Calculated properties

trigonal Nb2Se3 (P3m1), freestanding sheet, 1-layer slab
functional: rVV10
cleavage energy: 0.50 J/m²

trigonal InSiTe3 (P-31m), freestanding sheet, 3-layer-thick film
functional: HSE06+D3
cleavage energy: 0.21 J/m²

trigonal ordered InTe0.5Se0.5 (P-3m1), freestanding sheet, 1-layer slab
functional: LDA
cleavage energy: 0.17 J/m²

trigonal S5TeZr3 (P31m), freestanding sheet, 2-layer-thick film
functional: rVV10
cleavage energy: 0.36 J/m²

monoclinic S3SeSnTi (Cm), freestanding sheet, 2-layer-thick film
functional: r2SCAN+D3(BJ)
cleavage energy: 0.34 J/m²

VSe2H (R3m), sheet, 2 layers
functional: vdW-DF3-opt1
cleavage energy: 0.34 J/m²

orthorhombic O3Sn2Zn (Pmmn), freestanding sheet, 2-layer-thick film
functional: HSE06+D3
cleavage energy: 0.27 J/m²

rhombohedral InSbSeTe2 (R-3m), freestanding sheet, 2-layer-thick film
functional: HSE06+D3
cleavage energy: 0.24 J/m²

rhombohedral I3Sc (R-3), freestanding sheet, 1-layer slab
functional: MACE-MPA-0+D3(BJ) (machine-learned potential)
cleavage energy: 0.24 J/m²

orthorhombic Te2W (Pmn21), freestanding sheet, 1-layer slab
functional: rev-vdW-DF2
cleavage energy: 0.35 J/m²

monoclinic Mo2S8SnW (Pm), freestanding sheet, 1-layer slab
functional: rev-vdW-DF2
cleavage energy: 0.36 J/m²

monoclinic Se4SnTi (P2/c), freestanding sheet, 1-layer slab
functional: LDA
cleavage energy: 0.24 J/m²

4H-AgI, freestanding sheet, 3-layer-thick film
functional: PET-OMat-S+D3(BJ) (machine-learned potential)
cleavage energy: 0.28 J/m²

BiTeCl (P63mc), sheet, 3 layers
functional: rev-vdW-DF2
cleavage energy: 0.35 J/m²

SbSe2 (P-3m1), sheet, 2 layers
functional: r2SCAN+rVV10
cleavage energy: 0.32 J/m²

monoclinic F2ORe (C2/m), freestanding sheet, 2-layer-thick film
functional: rVV10
cleavage energy: 0.34 J/m²